{"compound": "Sr8Au2Zn", "space_group": "C2/m", "method": "DFT-r2SCAN", "on-site magnetic moment m_Zn [Bohr magnetons]": 0.08}
{"compound": "Y2RhPd3Ge4", "space_group": "#115", "method": "DFT-r2SCAN", "shear modulus [GPa]": 34.1, "elastic modulus [GPa]": 94.3, "Poisson's ratio (μ)": 0.38, "D_calc [g/cm^3]": 8.21, "K [GPa]": 132, "universal elastic anisotropy index": 0.73}